DFT results

| Crystal | Symmetry | Functional | Result |
|---|---|---|---|
| lead hafnate | Amm2, orthorhombic | DFT-r2SCAN | unit cell volume (10 atoms) 141.8 Å³; volume per atom 14.18 Å³ |
| Zr₃HfCN₃ | P4mm, tetragonal | DFT-r2SCAN | cell volume 97.53 Å³; number of formula units Z 1 |
| ZnAl2SiP4 | I-42m | r2SCAN+rVV10 | conventional cell volume 313.9 Å³; number of atoms in the cell 16 |
| In₈N₄P₂SbAs | P1, triclinic | DFT-PBEsol | conventional cell volume (16 atoms) 340.6 Å³ |
| Ti3InN | C2/m | MACE-MPA-0 (machine-learned potential) | unit cell volume (20 atoms) 302.0 Å³ |
| Nb₄P₃N | C2/m, monoclinic | r2SCAN+rVV10 | cell volume (Z = 16) 1891 Å³; volume per atom 14.77 Å³ |
| pseudocubic cadmium indium selenide | - | DFT-PBEsol | volume of the unit cell (Z = 1) 196.9 Å³ |
| Li5Ba3Cu2 | P4/mbm | DFT-r2SCAN | cell volume (Z = 2) 596.0 Å³ |
| InZn₃ | Cmcm, orthorhombic | DFT-r2SCAN | unit cell volume 281.3 Å³; number of formula units Z 4 |
| B₂SeS₂ | C2, monoclinic | r2SCAN+rVV10 | volume of the unit cell 543.9 Å³; number of formula units Z 6 |
| RhMo₂Ti₃ | P4/mmm, tetragonal | DFT-r2SCAN | volume of the conventional unit cell (6 atoms) 91.90 Å³; volume per atom 15.32 Å³ |
| calcium tungstate | P2/c, monoclinic | DFT-PBEsol | unit cell volume 153.3 Å³; number of atoms in the cell 12 |
| niobium diselenide | P6₃mc, hexagonal | vdW-DF3-opt2 | cell volume 257.5 Å³; number of atoms in the cell 12 |
| Pb₂Ir | Fm-3m, cubic | DFT-PBEsol | unit cell volume (12 atoms) 286.5 Å³ |
| PdBaO₃ | R-3, rhombohedral | DFT-HSE06 | cell volume V (hexagonal axes, 30 atoms) 457.6 Å³ |
| BeF2 | P6222 | DFT-r2SCAN | unit-cell volume 109.3 Å³; number of atoms in the cell 9 |
| AlIn₄As₂Sb₃ | Imm2, orthorhombic | DFT-r2SCAN | volume of the unit cell 623.5 Å³; number of atoms in the cell 20 |
| ZnCaSr₂ | P4mm, tetragonal | MS-B86bl | cell volume (Z = 1) 163.5 Å³ |
| Cu₃Ru₂ | I4/mmm, tetragonal | r2SCAN+D3(BJ) | conventional cell volume 122.5 Å³; number of formula units Z 2; volume per atom 12.25 Å³ |
| InTl₃Se₂ | C2/m, monoclinic | r2SCAN+rVV10 | unit-cell volume (24 atoms) 740.2 Å³ |
| LaPt2B2C | I4/mmm | DFT-PBEsol | conventional cell volume (Z = 2) 158.7 Å³ |
| NbCaF₆ | C2/m, monoclinic | DFT-r2SCAN | volume of the conventional unit cell 302.1 Å³; number of formula units Z 2 |
| strontium zirconate | R-3, rhombohedral | DFT-HSE06 | volume of the unit cell (hexagonal axes) 447.6 Å³; number of formula units Z 6 |
| Rh₃SrB₂ | P6/mmm, hexagonal | DFT-r2SCAN | cell volume (Z = 1) 80.82 Å³ |